First-principles data

Calculations on glassy Si₀.₅₄Al₀.₄₆O₁.₄₉N₀.₁₈ with r2SCAN+rVV10 (remark: a learned potential made the glass) yield a density of 2.689 g cm⁻³, a Young's modulus E of 111.901 GPa, a mean cation coordination number of 4.148, an average distance between bonded atoms of 1.721 Å and an E_form of -2.803 eV atom⁻¹.

With DFT (r2SCAN), we obtain for SrRuO4 (space group Pbcm) a density of 5.67 g cm⁻³, an E_coh of 5.01 eV atom⁻¹ and a N(EF) of 0.316 per eV per atom.

With r2SCAN+rVV10, we obtain for orthorhombic Sc₂Ni₂Cu (space group Immm, orthorhombic) a density of 5.97 g cm⁻³, a ΔE vs. competing phases of 6 meV/atom, an E_coh of 4.87 eV atom⁻¹ and a N(EF) of 0.60 per eV per atom.

With r2SCAN+rVV10, we obtain for tetragonal Ti₂Ni₃Bi₃ (space group P4/mmm, tetragonal) a density of 9.41 g cm⁻³, a ΔE vs. competing phases of 177 meV/atom, an E_coh of 4.16 eV atom⁻¹ and a N(EF) of 0.67 per eV per atom.

With DFT (r2SCAN), we obtain for orthorhombic CeBeH₅ (space group Imm2, orthorhombic) a density of 4.47 g cm⁻³.

With r2SCAN+rVV10, we obtain for monoclinic HgCd₂S₃ (space group Cc, monoclinic) a density of 5.72 g cm⁻³, a ΔE vs. competing phases of 18 meV/atom and an E_coh of 2.69 eV atom⁻¹.

Calculations on MgBeTe2 (space group I-42d) with DFT (r2SCAN) yield a density of 4.32 g cm⁻³, a ΔE vs. competing phases of 39 meV/atom and an E_coh of 3.24 eV atom⁻¹.

Calculations on tetragonal YTaCo₄B₄ (space group P4/mmm, tetragonal) with DFT (r2SCAN) yield a density of 8.62 g cm⁻³, a ΔE vs. competing phases of 40 meV/atom, an E_coh of 6.05 eV atom⁻¹ and a N(EF) of 0.51 per eV per atom.